DFT results

| Formula | Symmetry | System | Method | Result |
|---|---|---|---|---|
| monoclinic GaAlO3 | No. 12 | temperature: 300 | Boltzmann equation in PET-MAD, on a structure that the potential relaxed and DFT didn't | coherence (tunnelling) conductivity normalised to total κ_L at room temperature (BTE, MLIP force constants) 1.28 %; τ_4ph⁻¹/τ_tot⁻¹ for heat-carrying phonons at room temperature (machine-learned potential, Boltzmann equation) 3.2 %; phonon mean free path at 50% cumulative lattice thermal conductivity at room temperature (BTE, machine-learning potential) 58.1 nm; κ_lat (a axis, 300 K, MLIP-BTE) 18.38 W m⁻¹ K⁻¹; κ_L along b at room temperature (BTE, MLIP) 33.11 W m⁻¹ K⁻¹; phonon thermal conductivity along the c axis at room temperature from the BTE with an ML potential 22.36 W m⁻¹ K⁻¹ |
| trigonal CaMgCdCl6 | No. 163 | - | HSE06 | calculated energy gap 5.82 eV |